DFT (r2SCAN) run on intermetallic Cs₅Au₂ [C2/c] finished: unit cell volume (Z = 4) = 1673 Å³
DFT (r2SCAN) run on ordered Cd₀.₂Zn₀.₈O [Cmc2₁] finished: unit cell volume = 1957 Å³, number of atoms in the cell = 160
DFT (r2SCAN) run on Si2ZrTiO8 [Cmm2] finished: unit cell volume = 231.4 Å³, number of atoms in the cell = 24
rev-vdW-DF2 run on intermetallic LaInGaAl₂ [Cmcm] finished: unit cell volume (Z = 4) = 445.5 Å³
DFT (r2SCAN) run on Ag₂CdSiS₂Te₂ [Fmm2] finished: unit cell volume = 853.9 Å³, number of atoms in the cell = 32
r²SCAN+rVV10 run on HBr2 [C2/m] finished: volume of the conventional unit cell = 297.0 Å³, number of atoms in the cell = 12
DFT-LDA run on AlGa₃N₂As₂ [P3m1] finished: volume of the unit cell = 131.3 Å³, number of formula units Z = 1
r²SCAN+rVV10 run on C₃H₃AgN₂O₃S [P2₁/c] finished: volume of the unit cell (52 atoms) = 550.2 Å³, volume per atom = 10.58 Å³
DFT (PBEsol) run on hexagonal niobium disilicide finished: volume of the unit cell (9 atoms) = 129.3 Å³
DFT (r2SCAN) run on ordered MgCd₂GeTe₁.₅Se₂.₅ [P3m1] finished: unit cell volume (16 atoms) = 458.4 Å³, volume per atom = 28.65 Å³
LAK run on NaCl-type lithium iodide finished: unit cell volume = 228.2 Å³, number of atoms in the cell = 8
HSEsol+SOC run on Pt3Zn [Cmmm] finished: cell volume V (8 atoms) = 115.0 Å³, volume per atom = 14.37 Å³
MS-B86bl run on SnHf₃CGe₃ [P3m1] finished: cell volume = 197.5 Å³, number of formula units Z = 1
r²SCAN+rVV10 run on potassium nickel telluride (K₂Ni₃Te₄) [Fmmm] finished: cell volume V = 968.8 Å³, number of atoms in the cell = 36
DFT (PBEsol) run on ZrAg2 [I4/mmm] finished: unit cell volume (6 atoms) = 109.8 Å³
MACE-MPA-0 (machine-learned potential) run on CaScIrPt [Amm2] (remark: doubtful: it relaxed to a cell whose proportions differ from the given one's by over 8%) finished: unit cell volume (Z = 2) = 160.6 Å³
optB88-vdW run on barium zirconium titanium oxide (Ba₂ZrTiO₆) [Fm-3m] finished: conventional cell volume = 557.3 Å³, number of formula units Z = 4
r²SCAN+D3(BJ) run on C₈H₉NSe [P-1] finished: cell volume V (38 atoms) = 390.4 Å³
rSCAN run on fcc Sb [Fm-3m] finished: unit cell volume (4 atoms) = 109.0 Å³
PET-OMat-S (machine-learned potential) run on titanium bismuth cobalt oxide (TiBiCo₂O₆) [R3] finished: conventional cell volume (hexagonal axes, Z = 3) = 339.8 Å³
AM05 run on Al3N2As [P3m1] finished: unit cell volume (Z = 1) = 82.08 Å³
DFT (r2SCAN) run on intermetallic CaLa₂Al₂ [Cmmm] finished: volume of the conventional unit cell (Z = 2) = 325.9 Å³
r²SCAN+U run on lithium nickel vanadate [P4₃22] finished: unit cell volume = 275.2 Å³, number of formula units Z = 4, volume per atom = 9.830 Å³
DFT (r2SCAN) run on Pd₇Ge₂Bi [I4/mmm] finished: volume of the unit cell (20 atoms) = 334.6 Å³
PBE0 run on behierite (tantalum orthoborate) finished: conventional cell volume (24 atoms) = 211.2 Å³, volume per atom = 8.800 Å³
DFT (r2SCAN) run on Pb₂Sn₂Se₃Te [P4mm] finished: volume of the unit cell = 242.5 Å³, number of formula units Z = 1, volume per atom = 30.31 Å³
PET-OMat-S (machine-learned potential) run on ordered Sr₀.₅Ca₀.₅AuIn₄ [Pmm2] finished: unit-cell volume = 319.7 Å³, number of atoms in the cell = 12
r²SCAN+D3(BJ) run on Bi₂Te₂S [C2/m] finished: conventional cell volume = 318.1 Å³, number of atoms in the cell = 10, volume per atom = 31.81 Å³
DFT (PBEsol) run on strontium nickel hydride (Sr₂NiH₅) [I4mm] finished: cell volume = 199.4 Å³, number of formula units Z = 2, volume per atom = 12.46 Å³
DFT (r2SCAN) run on intermetallic Zr₄Rh₅Ir [C2/m] finished: unit cell volume = 334.6 Å³, number of atoms in the cell = 20
r²SCAN+rVV10 run on Au3In [Pmmn] finished: unit-cell volume (Z = 2) = 144.5 Å³
DFT (PBEsol) run on NbP [F-43m] finished: cell volume V (8 atoms) = 168.7 Å³, volume per atom = 21.08 Å³